DFT results

Calculations on RbNa2Cd3As3 (P63/mcm) with r2SCAN meta-GGA yield a cell volume of 499.5 Å³ and a number of atoms in the cell of 18.

With SevenNet-l3i5 (machine-learned potential), we obtain for CaF2 (Fm-3m, cubic) a cell volume (Z = 4) of 167.4 Å³.

With GGA-PBEsol, we obtain for Ta2VN3 (P-62m, hexagonal) a cell volume (6 atoms) of 63.86 Å³ and a volume per atom of 10.64 Å³.

With GGA-PBEsol, we obtain for cubic LaH2 a cell volume of 174.9 Å³ and a number of atoms in the cell of 12.

Calculations on Eu3Pd6Sn5 (Pmmn, orthorhombic) with PBE+U yield a cell volume of 627.8 Å³ and a number of atoms in the cell of 28.

Calculations on IrNi (P4/mmm, tetragonal) with GGA-PBEsol yield a cell volume (Z = 1) of 24.58 Å³.

Calculations on HfTa (Pm-3m, cubic) with HSEsol yield a cell volume (Z = 1) of 38.91 Å³ and a volume per atom of 19.45 Å³.

With r2SCAN+rVV10, we obtain for LaCuAgGe2 (I-4m2, tetragonal) a cell volume of 193.9 Å³ and a number of formula units Z of 2.

Calculations on CdZn2Te3 (Cc, monoclinic) with r2SCAN+rVV10 yield a cell volume (Z = 4) of 722.6 Å³ and a volume per atom of 30.11 Å³.

Calculations on Bi2O3 (P21/c) with r2SCAN meta-GGA yield a cell volume of 371.0 Å³ and a number of formula units Z of 4.

Calculations on Rb3K3OTe2 (Fmm2, orthorhombic) with r2SCAN meta-GGA yield a cell volume of 1292 Å³ and a number of atoms in the cell of 36.

Calculations on BaMgAg2Si (I-4m2, tetragonal) with PET-MAD-S 1.6 (machine-learned potential) yield a cell volume (Z = 2) of 237.2 Å³ and a volume per atom of 23.72 Å³.

Calculations on Sc2HfS4 (Cmmm, orthorhombic) with HSE06 hybrid DFT yield a cell volume (14 atoms) of 273.0 Å³ and a volume per atom of 19.50 Å³.

With rev-vdW-DF2, we obtain for Ge2SbAsSe5 (P3m1) a cell volume (Z = 1) of 215.2 Å³.

Calculations on MgCoGe (P4/nmm, tetragonal) with r2SCAN meta-GGA yield a cell volume of 90.94 Å³ and a number of formula units Z of 2.

Calculations on WMo3S8 (Pmm2, orthorhombic) with rev-vdW-DF2 yield a cell volume of 214.5 Å³ and a number of formula units Z of 1.